{"compound": "Fe4MnSr5O10", "space_group": "#69", "method": "r2SCAN+U", "electron mass (along a) [m_e]": 0.21, "electron mass (along b) [m_e]": 0.60, "electron mass (along c) [m_e]": 0.66}
{"compound": "In2Na2Se3S", "space_group": "#5", "method": "r2SCAN+rVV10", "electron mass (at 11° from a) [m_e]": 0.25, "electron mass (across that direction) [m_e]": 0.26}